Computed values

ZnAl2GeN4 in I-42m, (101) surface, ending in half a plane of Zn over N, from the bulk band edges | DFT-HSE06 | surface ionization energy 6.65 eV
KTlBr4 in Pnna, (101) surface, ending in Br over Tl, Br, Br, Br and K, from the bulk band edges | r2SCAN+rVV10 | surface ionization energy 8.11 eV
AuPS4 in P-1, (110) surface, ending in S over S and S, from the bulk band edges | DFT-HSE06 | surface ionization energy 6.43 eV
CuBaSF, (100) thin film, approximately 8 Å thick | DFT-r2SCAN | ionization potential 3.50 eV
Al2MgCa2Si3O12(100) surface in P-1, outermost layer 2 O, subsurface MgAlO2, from the bulk band edges | DFT-r2SCAN | surface ionization energy 7.78 eV
Y13Gd3O24(110) surface in C2, outermost layer Y, subsurface GdY2O6, from the bulk band edges | DFT-HSE06 | surface ionization energy 5.69 eV
Zn2BaO3(010) surface in Cmc21 | DFT-r2SCAN | surface ionization energy 4.79 eV
C3H6MnN4O4(110) surface in Pca21, outermost layer H, subsurface H3O, from the bulk band edges | r2SCAN+rVV10 | surface ionization energy 5.42 eV
GaCdCuS3(010) surface in Cm, 3.8 Å thick film | DFT-HSE06 | surface ionization energy 6.03 eV
PtAgF6(10-1) surface in P-1, outermost layer a half layer of F, subsurface F, from the bulk band edges | DFT-HSE06 | surface ionization energy 9.32 eV
InCdAsS(010) surface in Pmn21 | DFT-r2SCAN | surface ionization energy 5.17 eV
alpha-Cu2P2O7 in C2/c, (001) surface, ending in Cu over 2 O, from the bulk band edges | DFT-HSE06 | surface ionization energy 8.47 eV
RhInO3 perovskite(001) surface, 5.3 Å thick film | DFT-PBEsol | surface ionization energy 5.20 eV
ZnIn2SnP4 in I-42m, (110) surface, ending in ZnSnP2 over P, from the bulk band edges | DFT-r2SCAN | surface ionization energy 5.46 eV
Fe7P6O24(010) surface in P-1, outermost layer O (out of FeO3), subsurface FeO2 (out of FeO3) and P, from the bulk band edges | r2SCAN+U | surface ionization energy 6.06 eV
TiZr3S8 in R-3m, 2D slab, number of layers: 2 | r2SCAN+D3(BJ) | surface ionization energy 6.61 eV
Ir3LaSi7(0001) surface in R-3c, outermost layer La, subsurface 3 Si, from the bulk band edges | DFT-r2SCAN | surface ionization energy 3.09 eV
MoO3(10-1) surface in Pc, outermost layer a half layer of O, subsurface O, from the bulk band edges | DFT-r2SCAN | surface ionization energy 8.50 eV [expt.: MoO3 (Pnma): surface ionisation energy = 9.5 eV]
Ga2InS3(110) surface in Pnnm | r2SCAN+rVV10 | surface ionization energy 5.03 eV
Na3SbO3 in I-43m, (310) surface, ending in Na (out of NaO) over Na (out of NaO), O (out of NaO), O (out of NaO), half a plane of Na2O2, Sb (out of NaSb), Na (out of NaO), O (out of NaO) and Sb, from the bulk band edges | DFT-r2SCAN | surface ionization energy 4.16 eV
CdCu2SiTeSe3(110) surface in Cm, outermost layer a half layer of Cd, subsurface Se, from the bulk band edges | DFT-HSE06 | surface ionization energy 5.53 eV
Ba2Ta6O15(TeO3)2 in C2/m, (001) surface, ending in half a plane of O over Ba, from the bulk band edges | DFT-HSE06 | surface ionization energy 6.75 eV
BeGeO3(011) surface in Cmcm | DFT-r2SCAN | surface ionization energy 7.10 eV
CuCaBaO3(100) surface in C2/m, outermost layer BaCaO2, subsurface Cu2O2, from the bulk band edges | DFT-HSE06 | surface ionization energy 3.60 eV